Calculated properties

r²SCAN+rVV10 predicts that alpha-USrO4 has a volume of the conventional unit cell (hexagonal axes, Z = 3) of 244.4 Å³.
SOGGA11 predicts that Ga2Al3N4As [#160] has a volume of the conventional unit cell (hexagonal axes) of 382.3 Å³, a number of atoms in the cell of 30 and a volume per atom of 12.74 Å³.
GGA-PBEsol predicts that ZnLiKTe2 [#8] has a volume of the conventional unit cell of 285.2 Å³ and a number of atoms in the cell of 10.
BLYP predicts that LaSiGeNbO8 [#119] has a volume of the conventional unit cell of 314.6 Å³, a number of formula units Z of 2 and a volume per atom of 13.11 Å³.
SCAN+rVV10 predicts that tetragonal LaOF has a volume of the conventional unit cell (Z = 2) of 95.22 Å³.
r²SCAN gives NbCs2O4H [#36] a volume of the conventional unit cell of 774.7 Å³, a number of formula units Z of 4 and a volume per atom of 24.21 Å³.
r²SCAN predicts that Cu2SiSTeSe [#4] has a volume of the conventional unit cell (12 atoms) of 253.3 Å³.
r²SCAN predicts that GdPd8Bi [P4/m] has a volume of the conventional unit cell (10 atoms) of 168.8 Å³.